compound; space group; functional; reflectance (450 nm) [%]; reflectance (550 nm) [%]; reflectance (633 nm) [%]; reflectance (650 nm) [%]
Pt₃Ti; P6₃/mmc, No. 194; r²SCAN; 62; 61; 61; 61
MgNZr₃; Cmcm, No. 63; r²SCAN; 47; 51; 57; 57